AuSb2O6 (C2/m) / r2SCAN+rVV10 / average volume per atom: 13.0 Å³ per atom
orthorhombic La6InSi2 (No. 71) / r²SCAN / net magnetic moment μ: 0.08 μB per atom
monoclinic Rb2KPuF6 (No. 14) / r2SCAN+U / E_hull: 30 meV/atom / density: 4.53 g cm⁻³
Ba2HfMoO6 (I4/mmm) / HSE06 / computed minimum direct band gap: 0.97 eV
rhombohedral AlCrF6(0001) slab (No. 148), terminated by a half-occupied layer of Cr, with 3 F beneath, from the bulk band edges / HSE06 / surface EA: 5.03 eV
orthorhombic Zr4RhC2 (No. 63) / r²SCAN / average atomic basin volume of zirconium from Bader analysis: 14.1 Å3 / average atomic basin volume of rhodium from Bader analysis: 26.4 Å3 / average atomic basin volume of carbon from Bader analysis: 15.3 Å3
tetragonal BaNiIrGe2 (No. 119) / r²SCAN / wavelength at the reflectance minimum: 460 nm / dip reflectivity R_dip: 37 %
orthorhombic SrTi4O9 (No. 59) / G₀W₀@r2SCAN / onset energy of fast electron-initiated impact ionization (G0W0): 8.08 eV / onset of fast hole impact ionization (II) in one-shot GW: 15.2 eV / hot-electron lifetime 15 eV above the conduction band edge (G0W0): 0.77 fs / one-shot GW band gap adopted for the impact-ionization rate calculation: 4.83 eV
V2MoO7 (Pa-3) / r²SCAN / density: 3.17 g cm⁻³ / energy above the convex hull of competing phases: 32 meV/atom / atomization energy per atom: 5.87 eV atom⁻¹ / total density of states (TDOS) at EF: 0.25 per eV per atom
trigonal InAl2N3 (No. 164) / HSE06 / computed bandgap energy: 3.83 eV
orthorhombic HfPdGe (No. 62) / PET-OMAD-S (machine-learned potential) / ΘD (elastic): 327.6 K
LaY2S4 (Cmcm) / r²SCAN / average volume per atom: 24.1 Å³ per atom
orthorhombic CdBeO2 (No. 33) / r2SCAN shifted to the HSE06 gap / zero-frequency electronic refractive index: 1.97 / electronic contribution to the dielectric constant: 3.87 / 589 nm refractive index: 2.03 / Δn(λ → ∞): 0.051 / birefringence value (Δn) at λ = 589 nm: 0.062 / Abbe no.: 18
LiTl2VCl6 (C2/m) / r2SCAN+U+rVV10 shifted to the HSE06 gap / refractive index at 589 nm at 23° to the c axis: 1.98 / index of refraction at 589 nm along a principal axis tilted 24° from a: 2.01 / refractive index at 589 nm for light polarized along b: 2.02
monoclinic Mg3Al14O24 (No. 8), Mg vacancy (VMg), site 2a at 0.51 0 0.76, in the growth that favours it most / r2SCAN with HSE06 band edges / E_form at the VBM (q = +2): 3.20 eV / E_form at the VBM (q = +1): 4.07 eV / E_form at the VBM (q = 0): 4.62 eV / E_form at the VBM (q = -1): 5.07 eV / E_form at the VBM (q = -2): 7.14 eV
orthorhombic Rb2TlCl3 (No. 71) / r2SCAN+rVV10 / Pugh ratio (K/G): 2.54 / longitudinal wave speed cL: 2.83 km/s / shear wave velocity: 1.44 km/s / average acoustic velocity: 1.61 km/s / characteristic Debye temperature Θ: 148 K / κ_min: 0.30 W m-1 K-1
orthorhombic Sc2VAsO8 (No. 38) / HSE06 / computed minimum vertical band gap: 4.980 eV / median ħω of optical transitions: 9.713 eV
monoclinic SrIn2TiF8 (No. 10) / r2SCAN+U+rVV10 / absolute value of eQV_zz/h at the indium nucleus: 146 MHz / highest NQR transition frequency for In: 24.1 MHz / Vzz at the Ti nucleus: -5.77 ×10²¹ V/m² / ηQ(Ti): 0.96 / absolute value of eQV_zz/h at the titanium nucleus: 34.5 MHz / highest NQR transition frequency for Ti: 6.65 MHz
Ag7PbP3S12 (P21/c) / HSE06 (remark: it relaxed far from the starting structure) / lattice constant a: 10.930 Å / cell parameter along the b axis: 10.155 Å / c: 21.604 Å / beta: 119.14 deg
ScAgGe (P-62m) / r²SCAN / DOS-weighted average phonon frequency ωav: 155 1/cm / ΘD from the first moment of the phonon DOS: 297 K / width of the largest phonon bandgap: 0 1/cm / vibrational energy at 0 K: 28.8 meV/atom / specific isochoric heat capacity cv at T = 298 K: 0.315 J g⁻¹ K⁻¹
hexagonal ordered BaTe0.5S0.5 (No. 194), at 300 K / r2SCAN+rVV10 / phonon frequency below which 50% of the heat is carried: 44 1/cm / phonon frequency below which 90% of the heat is carried: 87 1/cm
tetragonal LaSnOS2 (No. 129) / r²SCAN / shear modulus: 29.5 GPa / Young modulus: 76.1 GPa / transverse contraction ratio: 0.29 / density: 5.20 g cm⁻³ / hydrostatic bulk modulus: 57.2 GPa / universal elastic anisotropy (AU): 1.1
Ac2S3 (R-3c) / r²SCAN / average volume per atom: 32.9 Å³ per atom
monoclinic calcium hypophosphite (Ca(H2PO2)2) (No. 15) / r2SCAN+rVV10 / mean on-site force constant Φii of Ca: 150 N/m / mean on-site force constant Φii of H: 148 N/m / mean on-site force constant Φii of P: 912 N/m / mean on-site force constant Φii of O: 341 N/m
C3H12Li2N6O7S (C2/c) / r2SCAN+rVV10 / E_hull: 2 meV/atom / atomization energy per atom: 4.34 eV atom⁻¹ / density: 1.74 g cm⁻³
rhombohedral ordered MoS0.5Se0.5Te (No. 160) / r2SCAN+D3(BJ) / average volume per atom: 21.9 Å³ per atom
monoclinic Cu2NiF8 (No. 14) / r2SCAN+U / electron effective mass along a direction 29° from [101]: 1.1 m_0 / electron effective mass along a direction 9° from [10−1]: 1.9 m_0 / electron m* (∥ b): 39 m_0
monoclinic Al6N3As2Bi (No. 8) / PET-MAD-S 1.6 (machine-learned potential) / frequency of the lowest Γ-point optical mode (negative values denote imaginary frequencies): 61.68 1/cm
monoclinic ZrTiGe2N5 (No. 11) / r²SCAN / average volume per atom: 11.9 Å³ per atom
tetragonal Y2CuAl8 (No. 123) / r²SCAN / ⟨q_Bader⟩(Y): 1.26 e / ⟨q_Bader⟩(Cu): -2.45 e / ⟨q_Bader⟩(Al): -0.01 e
glassy Ge20Sb22Te27Se31 (at.%) / r2SCAN+rVV10 (remark: a learned potential made the glass) / density: 5.30 g cm⁻³
orthorhombic CdSbS2Cl (No. 62), Sb vacancy (VSb) / HSE06 / (+3/+1) transition level above the valence band: 0.42 eV / (+3/+1) transition level below the conduction band: 1.99 eV / (+1/-1) transition level above the valence band: 1.16 eV / (+1/-1) transition level below the conduction band: 1.25 eV / (-1/-3) transition level above the valence band: 1.18 eV / (-1/-3) transition level below the conduction band: 1.23 eV